HSE06 + spin-orbit coupling gives the rhodium indium lead sulfide Rh3InPbS2 in R-3m, No. 166 an intrinsic thermopower at 300 K with a scattering rate proportional to the density of states of 55 μV/K, an intrinsic thermopower at 600 K with a scattering rate proportional to the density of states of 82 μV/K and an intrinsic thermopower at 900 K with a scattering rate proportional to the density of states of 72 μV/K. r²SCAN + spin-orbit coupling predicts that LaAgOS in P4/nmm has an intrinsic thermopower at 900 K with a scattering rate proportional to the density of states of -929 μV/K. HSE06 + spin-orbit coupling predicts that NbSeBr3 in P2/c has an intrinsic thermopower at 900 K with a scattering rate proportional to the density of states of -208 μV/K. r²SCAN + spin-orbit coupling predicts that Ge2Sb2S5 in P-3m1, No. 164 (remark: The undoped crystal's own electrons and holes change the coefficient by 10 μV/K or more up to 10²⁰ per cm³ at 300 K, up to 10²⁰ at 600 K and up to 10²¹ at 900 K, and the second set's often at heavier doping and lower temperature too. Those values, of which some even have their sign reversed, hang on the overlap, and on giving electrons and holes the same relaxation time. r2SCAN can close a real gap. HSE06 gives these bands a gap of 0.07 eV) has an intrinsic thermopower at 600 K with a scattering rate proportional to the density of states of -2 μV/K and an intrinsic thermopower at 900 K with a scattering rate proportional to the density of states of 1 μV/K. r²SCAN + spin-orbit coupling gives SrYAgTe2Se in Cmcm, No. 63 (remark: The undoped crystal's own electrons and holes change the coefficient by 10 μV/K or more up to 10¹⁸ per cm³ at 900 K, and the second set's often at heavier doping and lower temperature too. Those values hang on the gap, and on giving electrons and holes the same relaxation time. r2SCAN usually makes a gap too narrow. HSE06 gives these bands a gap of 1.37 eV) an intrinsic thermopower at 900 K with a scattering rate proportional to the density of states of -59 μV/K. HSE06 + spin-orbit coupling gives TlBiTe2 in R-3m an intrinsic thermopower at 300 K with a scattering rate proportional to the density of states of -17 μV/K, an intrinsic thermopower at 600 K with a scattering rate proportional to the density of states of -18 μV/K and an intrinsic thermopower at 900 K with a scattering rate proportional to the density of states of -23 μV/K. HSE06 + spin-orbit coupling predicts that cubic boron monoarsenide has an intrinsic thermopower at 900 K with a scattering rate proportional to the density of states of 318 μV/K. r²SCAN + spin-orbit coupling predicts that D022 NbAl3 in I4/mmm (remark: The undoped crystal's own electrons and holes change the coefficient by 10 μV/K or more up to 10²¹ per cm³ at 300 K, up to 10²¹ at 600 K and up to 10²¹ at 900 K, and the second set's often at heavier doping and lower temperature too. Those values hang on the overlap, and on giving electrons and holes the same relaxation time. HSE06 gives these bands no gap) has an intrinsic thermopower at 300 K with a scattering rate proportional to the density of states of -75 μV/K, an intrinsic thermopower at 600 K with a scattering rate proportional to the density of states of -70 μV/K and an intrinsic thermopower at 900 K with a scattering rate proportional to the density of states of -61 μV/K. r²SCAN + spin-orbit coupling predicts that La2Ti2O5S2 in I4/mmm (remark: The undoped crystal's own electrons and holes change the coefficient by 10 μV/K or more up to 10¹⁸ per cm³ at 900 K, and the second set's often at heavier doping and lower temperature too. Those values hang on the gap, and on giving electrons and holes the same relaxation time. r2SCAN usually makes a gap too narrow. HSE06 gives these bands a gap of 1.98 eV) has an intrinsic thermopower at 600 K with a scattering rate proportional to the density of states of 150 μV/K and an intrinsic thermopower at 900 K with a scattering rate proportional to the density of states of -83 μV/K. HSE06 + spin-orbit coupling gives BiIrSe in P213 an intrinsic thermopower at 600 K with a scattering rate proportional to the density of states of 121 μV/K and an intrinsic thermopower at 900 K with a scattering rate proportional to the density of states of 151 μV/K. HSE06 + spin-orbit coupling gives dicalcium stannide in Pnma, No. 62 an intrinsic thermopower at 300 K with a scattering rate proportional to the density of states of -27 μV/K, an intrinsic thermopower at 600 K with a scattering rate proportional to the density of states of 101 μV/K and an intrinsic thermopower at 900 K with a scattering rate proportional to the density of states of 100 μV/K. HSE06 + spin-orbit coupling gives Ba2Ca2Sb2S in I4/mmm, No. 139 an intrinsic thermopower at 600 K with a scattering rate proportional to the density of states of -432 μV/K and an intrinsic thermopower at 900 K with a scattering rate proportional to the density of states of -347 μV/K.